Simulation summary

r²SCAN+rVV10 with HSE06 band edges predicts that aluminum replacing zinc in InZnGeAs3 [Cm] (in the growth that favours it most) (remark: further charges may be stable) has a formation energy E_f of the defect with charge +1 for a Fermi level at the top of the valence band of -0.13 eV and a formation energy E_f of the defect with charge 0 for a Fermi level at the top of the valence band of 0.17 eV.
HISS predicts that ordered PbZr0.5Ti0.5O3 [Cm] (-3% biaxial strain in the (010) plane) has a softest optical mode frequency at q = 0 (negative if unstable) of 28.01 1/cm.
r²SCAN predicts that ordered Na0.25Li0.75NH2 [I-4] has a NN N–H separation of 1.02 Å, a NN Li–N separation of 2.04 Å and a NN Na–N separation of 2.48 Å.
r²SCAN gives Ga2Pd3Sc [P-3m1] a Sc 3d orbital occupancy per atom of 1.7, a DOS-weighted average of E − EF over occupied Sc 3d states of -2.82 eV, a Pd 4d orbital occupancy per atom of 9.3, a DOS-weighted average of E − EF over occupied Pd 4d states of -3.66 eV, a Ga 4s orbital occupancy per atom of 1.1 and a DOS-weighted average of E − EF over occupied Ga 4s states of -7.23 eV.